Computed values

C₅TaTi₂W₂ (space group P6₃/mmc, #194); r²SCAN; total magnetic moment: 0.00 μB/formula unit
HLi₂MnO₈P₂ (space group P2₁, #4); r²SCAN+U; total magnetic moment: 0.00 μB/formula unit